Calculated properties

compound  symmetry  system  theory  remark  result
lanthanum pyrosilicate (La$_2$Si$_2$O$_7$)  P1, triclinic  lanthanum vacancy defect (Vac$_{La}$), Wyckoff 1a (0.06, 0.53, 0.48), at the chemical potential limit that most favors the defect  r²SCAN with HSE06 band edges  -  formation energy in the +1 charge state with the Fermi level at the valence band maximum 4.16 eV; formation energy in the 0 charge state with the Fermi level at the valence band maximum 5.15 eV; formation energy in the -2 charge state with the Fermi level at the valence band maximum 8.11 eV; formation energy in the -3 charge state with the Fermi level at the valence band maximum 10.07 eV
Ca$_5$Ga$_2$As$_6$  Pbam, orthorhombic  substitutional nitrogen on the arsenic site (N$_{As}$), 4g (0.16, 0.82, 0), in the defect's most favourable growth limit  r²SCAN with HSE06 band edges  -  formation energy in the 0 charge state with the Fermi level at the valence band maximum 2.11 eV; formation energy in the -2 charge state with the Fermi level at the valence band maximum 3.61 eV
AgGa$_2$AsSe$_2$  I$\bar{4}$m2, tetragonal  gallium-on-silver antisite (Ga$_{Ag}$), optimal growth conditions for forming the defect  r²SCAN+rVV10 with HSE06 band edges  -  formation energy in the +2 charge state with the Fermi level at the valence band maximum 0.26 eV; formation energy in the 0 charge state with the Fermi level at the valence band maximum 1.46 eV
wolframite-type ScNbO4  P2/c  interstitial O, in the growth that favours it most  r²SCAN with HSE06 band edges  -  formation energy in the +1 charge state with the Fermi level at the valence band maximum 1.42 eV; formation energy in the 0 charge state with the Fermi level at the valence band maximum 2.70 eV; formation energy in the -1 charge state with the Fermi level at the valence band maximum 5.52 eV; formation energy in the -2 charge state with the Fermi level at the valence band maximum 7.60 eV
tetragonal SrTiO3  I4/mcm  Sr on Ti's site, in the growth that favours it most  r²SCAN with HSE06 band edges  By its imaginary polar vibration the perfect crystal would distort at 0 K, and these numbers are for the undistorted form  formation energy in the -1 charge state with the Fermi level at the valence band maximum 6.27 eV; formation energy in the -2 charge state with the Fermi level at the valence band maximum 7.00 eV
ordered Ge$_{0.25}$Si$_{0.75}$  P$\bar{4}$m2, tetragonal  substitutional carbon on the germanium site (C$_{Ge}$), optimal growth conditions for forming the defect  r²SCAN with HSE06 band edges  -  formation energy in the 0 charge state with the Fermi level at the valence band maximum 2.08 eV
caesium hexachlorogermanate (Cs$_2$GeCl$_6$)  Fm$\bar{3}$m, cubic  substitutional barium on the cesium site (Ba$_{Cs}$), optimal growth conditions for forming the defect  r²SCAN+rVV10 with HSE06 band edges  further charges may be stable  formation energy in the +1 charge state with the Fermi level at the valence band maximum -1.97 eV; formation energy in the -1 charge state with the Fermi level at the valence band maximum 3.98 eV
tetragonal SrHfO3  I4/mcm  Ce on Sr's site, in the growth that favours it most  r²SCAN with HSE06 band edges  The perfect crystal gains by a distortion that a defect or a carrier set off in another calculation, so it is probably unstable at 0 K, and these numbers are for the undistorted form  formation energy in the +2 charge state with the Fermi level at the valence band maximum -6.52 eV; formation energy in the +1 charge state with the Fermi level at the valence band maximum -4.26 eV; formation energy in the 0 charge state with the Fermi level at the valence band maximum 1.02 eV; formation energy in the -2 charge state with the Fermi level at the valence band maximum 13.40 eV; formation energy in the -3 charge state with the Fermi level at the valence band maximum 18.89 eV
orthorhombic yttrium tungstate  -  substitutional praseodymium on the yttrium site (Pr$_{Y}$), optimal growth conditions for forming the defect  r²SCAN with HSE06 band edges  -  formation energy in the 0 charge state with the Fermi level at the valence band maximum 0.56 eV
Hg$_2$(AsO$_4$)F  C2/c, monoclinic  substitutional sulfur on the fluorine site (S$_{F}$), μ$_i$ fixed by the host's decomposition phases  r²SCAN with HSE06 band edges  further charges may be stable  formation energy in the +2 charge state with the Fermi level at the valence band maximum 4.01 eV; formation energy in the +1 charge state with the Fermi level at the valence band maximum 4.52 eV; formation energy in the 0 charge state with the Fermi level at the valence band maximum 5.76 eV; formation energy in the -1 charge state with the Fermi level at the valence band maximum 6.92 eV
BaMgBiF  P4/nmm, tetragonal  substitutional oxygen on the bismuth site (O$_{Bi}$), optimal growth conditions for forming the defect  r²SCAN+rVV10 with HSE06 band edges  -  formation energy in the +1 charge state with the Fermi level at the valence band maximum 1.10 eV; formation energy in the 0 charge state with the Fermi level at the valence band maximum 2.36 eV; formation energy in the -1 charge state with the Fermi level at the valence band maximum 3.96 eV
La2ZnTiO6  P21/c  O vacancy, site 4e at 0.34 0.22 0.04, in the growth that favours it most  r²SCAN with HSE06 band edges  -  formation energy in the +2 charge state with the Fermi level at the valence band maximum -3.95 eV; formation energy in the +1 charge state with the Fermi level at the valence band maximum -0.80 eV; formation energy in the 0 charge state with the Fermi level at the valence band maximum 2.46 eV; formation energy in the -1 charge state with the Fermi level at the valence band maximum 6.49 eV